Calculated properties

compound & system & method & remark & result & experimental value \\
\hline
PbI2 monolayer/NiTe2 & - & r²SCAN+rVV10 with HSE06 band edges & this method failed a lab check: a barrier's change between two contacts, against spectra & Schottky barrier height for electrons 0.376 eV; Schottky barrier height for holes 2.21 eV & - \\
PtSi(011) contact to CsH(100) & - & r²SCAN+rVV10 with HSE06 band edges & this method failed a lab check: a barrier's change between two metals on one substrate & Schottky barrier height for electrons 1.20 eV; Schottky barrier height for holes 2.02 eV & - \\
TiB on β-Ga2O3(010) & - & r²SCAN with HSE06 band edges & this method failed its lab check & Schottky barrier height for electrons 0.03 eV; Schottky barrier height for holes 4.15 eV & - \\
Pd(100) contact to Sb2Se3(100) & - & r²SCAN+rVV10 with HSE06 band edges & this method failed a lab check: a barrier's change between two metals on one substrate & Schottky barrier height for electrons 1.04 eV; Schottky barrier height for holes 0.297 eV & - \\
Ta(100) contact to Bi2Ti4O11(100) & - & r²SCAN+rVV10 with HSE06 band edges & this method failed a lab check: a barrier's change between two metals on one substrate & Schottky barrier height for electrons 0.412 eV; Schottky barrier height for holes 3.14 eV & - \\
NiSb2(010) contact to Ge(111), coincidence cell 4 & - & r²SCAN+rVV10 with HSE06 band edges & this method failed a lab check: a barrier's change between two metals on one substrate & Schottky barrier height for electrons 0.740 eV; Schottky barrier height for holes -0.0688 eV & - \\
Ni(111) on Ta2O5(100) (B-type pentoxide structure) & - & r²SCAN+rVV10 with HSE06 band edges & - & Schottky barrier height for electrons 1.02 eV & - \\
Tb on ZnS(110) & - & r²SCAN with HSE06 band edges & this method failed a lab check: a barrier's change between two contacts on one III–V crystal; this method failed a lab check: a barrier's change between two nitrides or other such compounds on Si or Ge; 4f levels left out & Schottky barrier height for electrons 1.14 eV; Schottky barrier height for holes 2.21 eV & - \\
Sn(100)/MgWO4(010) interface & - & r²SCAN+rVV10 with HSE06 band edges & - & Schottky barrier height for electrons 0.837 eV & - \\
P4/mmm CoPt(001) on P42/nmc Zn3P2(001) & - & r²SCAN+rVV10 with HSE06 band edges & this method failed a lab check: a barrier's change between two metals on one substrate & Schottky barrier height for electrons 0.87 eV; Schottky barrier height for holes 0.30 eV & - \\
CuPd(110) on KCl(110) (rock salt structure) & - & r²SCAN+rVV10 with HSE06 band edges & - & Schottky barrier height for electrons 2.86 eV & - \\
TiIr on c-BN(001) & - & r²SCAN with HSE06 band edges & this method failed its lab check & Schottky barrier height for electrons 3.34 eV; Schottky barrier height for holes 2.44 eV & - \\
NiSb2 in contact with 3C-SiC(110) & - & r²SCAN with HSE06 band edges & this method failed its lab check & Schottky barrier height for electrons 0.64 eV; Schottky barrier height for holes 1.58 eV & - \\
Ta(110) contact to BaS(100), coincidence cell 2 & - & r²SCAN+rVV10 with HSE06 band edges & this method failed a lab check: a barrier's change between two metals on one substrate & Schottky barrier height for electrons 0.0475 eV; Schottky barrier height for holes 3.02 eV & - \\
substitutional B on the Si site at the C49-TiSi2(010)/Si(001) interface & areal density 1.69 × 10¹⁴ cm⁻² & DFT-HSE06 & another sort of site lies lower; an idealized interface; the same calculation in r2SCAN failed its lab check & n-type SBH 0.95 eV; φ_B,p 0.20 eV & - \\
Zn(0001) contact to KErS2(0001), coincidence cell 2 & - & r²SCAN+rVV10 with HSE06 band edges & this method failed a lab check: a barrier's change between two metals on one substrate; 4f levels left out & Schottky barrier height for electrons 2.91 eV; Schottky barrier height for holes 0.292 eV & - \\
Pm-3m AuZn(110) on Pnnm InS(100), fit 2 & - & r²SCAN+rVV10 with HSE06 band edges & this method failed a lab check: a barrier's change between two metals on one substrate & Schottky barrier height for electrons 0.116 eV; Schottky barrier height for holes 1.77 eV & - \\
MgAg(110) contact to Y2SiO5(20-1) & - & r²SCAN+rVV10 with HSE06 band edges & this method failed a lab check: a barrier's change between two metals on one substrate & Schottky barrier height for electrons 1.76 eV; Schottky barrier height for holes 4.80 eV & - \\
Al(110) contact to PrScO3(100) & - & r²SCAN+rVV10 with HSE06 band edges & this method failed a lab check: a barrier's change between two metals on one substrate; 4f levels left out & Schottky barrier height for electrons 2.11 eV; Schottky barrier height for holes 3.96 eV & - \\
amorphous Sc0.8Ti0.2O0.97N0.42 on SiGe & - & r²SCAN with hybrid band edges & a learned potential made the glass; this method failed its lab check & conduction band discontinuity (Sc0.8Ti0.2O0.97N0.42 relative to SiGe) 1.303 eV; valence band discontinuity (hole barrier) 1.661 eV & - \\
Cr(110)/ZrSiO4(100) interface & - & r²SCAN+rVV10 with HSE06 band edges & - & Schottky barrier height for electrons 1.79 eV & - \\
Au(001)/polar orthorhombic hafnia-type HfO2(210) interface & - & r²SCAN+rVV10 with HSE06 band edges & - & Schottky barrier height for electrons 3.29 eV & Au on HfO2: Schottky barrier for electrons = 3.7 eV (film, internal photoemission) \\
TiSi2(010) (Fddd) contact to Ba2SnO4(001) & - & r²SCAN+rVV10 with HSE06 band edges & this method failed a lab check: a barrier's change between two metals on one substrate & Schottky barrier height for electrons 0.565 eV; Schottky barrier height for holes 3.86 eV & - \\
WSSe monolayer (S side down)/TiC(100) & - & r²SCAN+rVV10 with HSE06 band edges & this method failed a lab check: a barrier's change between two contacts, against spectra & Schottky barrier height for electrons 0.593 eV; Schottky barrier height for holes 1.337 eV & - \\